## monoclinic C5H5BrCuIN2 in P2_1/c, No. 14
r2SCAN+rVV10 results
calculated band gap: 1.85 eV

## trigonal SnSiSe3 in P-31m, No. 162
r2SCAN+rVV10 results
CIE L*: 64
CIELAB a*: -2
colour coordinate b*: 3
CIELAB chroma C*: 3

## amorphous W62Zr21N17
r²SCAN results
remark: a learned potential made the glass; some cells are partly ordered
Kubo–Greenwood electrical resistivity at room temperature: 190 micro-ohm cm

## 3R-zinc indium sulfide
DFT-LDA results
remark: without LO-TO splitting
maximum zone-center phonon frequency (no LO-TO splitting): 365 cm^-1

## tetragonal Al9Pd2La in I4_1/amd, No. 141
r²SCAN results
D(E_F): 0.37 per eV per atom

## triclinic CuMoO4 (copper molybdate) in P-1, No. 2, at a temperature of 600 K
r²SCAN results
ω at 50% κ_ph accumulation (100 nm grains): 72 cm^-1
ω at 90% κ_ph accumulation (100 nm grains): 318 cm^-1

## orthorhombic Sn5InCa2 in Pbam, No. 55
r²SCAN results
D(E_F): 0.45 per eV per atom

## trigonal Mn3Be3Se4Te2 in P3m1, No. 156
PBEsol+DMFT results
remark: not the ground state
largest local d moment surviving at long times in the paramagnet: 4.789 Bohr magnetons
max. instantaneous d moment: 4.811 Bohr magnetons

## B19 IrW
PBEsol + spin-orbit coupling results
a-axis resistivity at room temperature: 14 micro-ohm cm
electrical resistivity along the b axis at room temperature: 12 micro-ohm cm
c-axis resistivity at room temperature: 13 micro-ohm cm

## GaN covered by Ti0.6Nb0.4O2.2
r2SCAN with hybrid band edges results
remark: a learned potential made the glass
VBO (barrier for holes from the semiconductor into the insulator): 1.192 eV

## periclase (magnesium oxide), nearest-neighbor Sc_Mg–Ga_Mg pair
HSE results
metastable (+2/+1) charge transition level above the VBM: 5.38 eV
metastable (+2/+1) charge transition level below the CBM: 1.16 eV
metastable (+1/0) charge transition level above the VBM: 4.89 eV
metastable donor ionization energy (+1/0): 1.65 eV

## Mg3Au4Ga2 in C2/m
r²SCAN results
CIE L*: 87
CIELAB a*: 1
colour coordinate b*: 0.00
CIELAB chroma C*: 1

## SrF2(111) on a Ge2As2Te5(0001) substrate
r2SCAN+rVV10 results
interfacial work of separation: 0.27 J m⁻²
shortest nearest-neighbour distance across the interface: 3.67 angstrom
interface dipole Δ: 0.10 eV

## tavorite-type vanadium fluorophosphate
r2SCAN+U results
average Bader volume per V atom: 6.7 Å³
average Bader volume per P atom: 2.7 Å³
average Bader volume per O atom: 14.6 Å³
average Bader volume per F atom: 13.1 Å³

## orthorhombic SnAg2TeS2 in Cmc2_1, No. 36, CB electrons
r2SCAN + spin-orbit coupling results
remark: The undoped crystal's own electrons and holes change the coefficient by 10 μV/K or more up to 10¹⁸ per cm³ at 900 K, and the second set's often at heavier doping and lower temperature too. Those values hang on the gap, and on giving electrons and holes the same relaxation time. r2SCAN usually makes a gap too narrow. HSE06 gives these bands a gap of 1.06 eV
highest power factor normalised by the relaxation time at room temperature: 1.2 ×10¹⁰ W/(m K² s)
highest power factor normalised by the relaxation time at 600 K: 5.5 ×10¹⁰ W/(m K² s)
highest power factor normalised by the relaxation time at 900 K: 11 ×10¹⁰ W/(m K² s)

## YMg5Ir in Cmcm
r²SCAN results
bulk modulus B: 57 GPa

## Pb7SnTe8 in Fm-3m, holes
HSE06 + spin-orbit coupling results
S at carrier concentration 1e+18 cm⁻³ and T = 300 K: 20 μV K⁻¹
S at carrier concentration 1e+19 cm⁻³ and T = 300 K: 72 μV K⁻¹
S at carrier concentration 1e+20 cm⁻³ and T = 300 K: 132 μV K⁻¹
S at carrier concentration 1e+21 cm⁻³ and T = 300 K: 41 μV K⁻¹

## AlF3(11-20) on a SrGd2O4(001) substrate
r2SCAN+rVV10 results
interfacial work of separation: 1.59 J m⁻²
shortest nearest-neighbour distance across the interface: 1.79 angstrom
interface dipole Δ: 3.09 eV

## hexagonal CrHf2N in P6_3/mmc, No. 194
r²SCAN results
remark: not the ground state
calculated band gap: 0.00 eV

## tetragonal RhCoSrP2 in I-4m2, No. 119
r²SCAN results
heat of formation: -0.93 eV atom⁻¹

## CdGa2Te2Se2 in C2
r2SCAN+rVV10 results
energy separation between the two highest valence bands: 0.13 eV

## trigonal InNi2PdSb in P3m1, No. 156, (0001) plane strained biaxially by +3%
HSE results
mean atomic volume: 17.0 Å³ per atom

## cubic SnRhNb6 in Pm-3, No. 200
r²SCAN results
unscreened intraband plasma energy: 3.20 eV
lowest plasmon frequency: 19.61 eV
quasi-static Q_LSPR (−ε_1/ε_2) at 633 nm: 0.27
solar energy absorption of an opaque layer: 32 %
T_vis of a 10 nm film: 13 %
mean imaginary part of the interband dielectric function from 800 to 2500 nm: 64

## CdI2-type hafnium disulfide, Sc_Hf
HSE results
acceptor ionization energy (0/−1): 0.03 eV
(0/−1) charge transition level below the CBM: 1.83 eV

## rhombohedral SrBa2TeO6 in R-3, No. 148, V_Ba, at the allowed chemical potentials that minimize its formation energy
r2SCAN with HSE06 band edges results
remark: further charges may be stable
formation energy E_f of the defect with charge 0 for a Fermi level at the top of the valence band: 4.02 eV
formation energy E_f of the defect with charge -1 for a Fermi level at the top of the valence band: 4.13 eV
formation energy E_f of the defect with charge -2 for a Fermi level at the top of the valence band: 5.50 eV

## monoclinic BeHg2Te3 in Cc, No. 9
HSE results
net magnetization: 0.00 μB per atom

## Zr2Nb2Au in I4/mmm
r²SCAN results
Nb NQCC (absolute value): 47.6 MHz
highest-frequency Nb NQR line: 7.94 MHz

## NiAs(10-10) on a Cs2O(0001) substrate
r2SCAN+rVV10 results
shortest nearest-neighbour distance across the interface: 3.58 angstrom
interface dipole Δ: 3.47 eV

## amorphous Sb13As6Ge6Se75
r2SCAN+rVV10 results
remark: a learned potential made the glass
harmonic heat capacity at 500 K: 0.292 J/g·K
harmonic heat capacity at 600 K: 0.294 J/g·K

## orthorhombic MgSc2N in Cmcm, No. 63
r²SCAN results
interband contribution to ε_2 at 0.5 eV: 36
interband contribution to ε_2 at 0.75 eV: 34
interband contribution to ε_2 at 1 eV: 21
interband contribution to ε_2 at 1.25 eV: 18
interband contribution to ε_2 at 1.5 eV: 15
interband contribution to ε_2 at 2 eV: 13

## HfNI/HfSSe vdW heterojunction
HSE06 with r2SCAN's spin-orbit shift results
calculated energy gap of the bottom layer: 1.411 eV
calculated energy gap of the top layer: 1.367 eV

## trigonal ordered In0.5Ga0.5P0.5As0.5 in P3m1, No. 156, +1.6% (10-10) biaxial strain, out-of-plane dimension fixed
PET-OMAD-S (machine-learned potential) results
frequency of the lowest Γ-point optical mode (negative values denote imaginary frequencies): 32.63 cm^-1